r2SCAN meta-GGA gives cubic NbPtCuZn (F-43m) an elastic constant C11 of 199 GPa, an elastic constant C12 of 192 GPa and an elastic constant C44 of 84.9 GPa.